DFT results

When CrMnFeGe (Imm2) is calculated with DFT (r2SCAN), the crystal binding energy relative to isolated atoms is 3.80 eV/atom and the crystallographic density Dx is 7.37 g cm⁻³.
When Ba4TbSbO8 (Cmmm, #65) is calculated with DFT (r2SCAN), the electron effective mass mn* (density of states) is 0.58 m_0, the electron effective density of states (Nc) at 300 K is 1.1e+19 cm^-3, the energy separation to the next conduction band is 0.71 eV, the effective mass of holes is 6.1 m_0, the hole DOS effective mass is 6.4 m_0 and the 300 K effective density of valence-band states NV is 4e+20 cm^-3.
When Cu2GeF6 (P4_2/mnm, #136) is calculated with DFT (r2SCAN), the ⟨V_Bader⟩(Cu) is 12.3 Å3, the ⟨V_Bader⟩(Ge) is 5.6 Å3 and the ⟨V_Bader⟩(F) is 13.6 Å3.
We ran r²SCAN+rVV10 with HSE06 band edges on Al on Ge's site in Cu2MgGeTe4 (I-42m) (in the growth that favours it most) and found that its formation energy with the Fermi level at midgap is 0.10 eV.